Simulation summary

Calculations on δ-LiAlO2 with r²SCANh yield a calculated Eg of 8.19 eV. Calculations on Mn3SbN (space group Pm-3m) with DFT-PBE yield an E_f of -0.11 eV per atom. With DFT-r2SCAN, we obtain for Mn5Ir3N (space group P4/mmm) a calculated Eg of 0.00 eV. Calculations on ZnCoO2 (space group Pmc21) with r²SCAN+U yield an energy difference ΔE = E(AFM) − E(FM) with both states in the same structure of -30.1 meV per magnetic atom, a change in ferromagnetic stabilization energy per 1% increase in volume of 1.39 meV per magnetic atom, a relative volume excess of the ferromagnetic state over the antiparallel spin state of 0.31 %, a ferromagnetic moment size normalised to that in the antiparallel configuration of 1.02, a relative decrease in the AFM stabilization energy for a 1% volume expansion of 4.6 % and an energy of the ferromagnetic state relative to the antiferromagnetic state at the same geometry of 30 meV per magnetic atom. With PET-OMAD-S (machine-learned potential), we obtain for TaWMo2 (space group Fm-3m) (remark: without LO-TO splitting) a maximum zone-center phonon frequency (no LO-TO splitting) of 232 cm^-1. With DFT-r2SCAN, we obtain for GdRhSb (space group Pnma) an E_f of -1.07 eV per atom. With EAM (force field), we obtain for MoTaW2 (space group P4mm) a second-order elastic constant C44 of 126.8 GPa, a Poisson's ratio νH in the Hill approximation of 0.300, a polycrystalline longitudinal elastic wave velocity vl of 5.061 km/s, a speed of sound (shear waves, polycrystal) of 2.707 km/s and a Debye temperature (elastic) of 355.2 K. With r²SCAN+U, we obtain for Cs3NiO2(O2)2 (space group P-1) a density ρ of 4.02 g cm⁻³ and a ΔE vs. competing phases of 21 meV/atom. With DFT-r2SCAN, we obtain for MgPd2Tl (space group Fm-3m) a net spin moment of 0.00 μ_B/atom. Calculations on Y6Ir2Al (space group Immm) (spin-restricted) with DFT-r2SCAN yield a density ρ of 6.76 g cm⁻³, a cohesive energy of the solid of 5.35 eV per atom and a density of states at the Fermi level of 0.699 per eV per atom. Calculations on Dy2SeSCl2 (space group Pmm2) with vdW-DF3-opt2 yield a volume of 27.1 Å^3/atom. Calculations on La2Cu2O5 (space group Pbam) with DFT-r2SCAN yield a density ρ of 7.21 g cm⁻³, a ΔE vs. competing phases of 11 meV/atom and a cohesive energy of the solid of 5.71 eV per atom.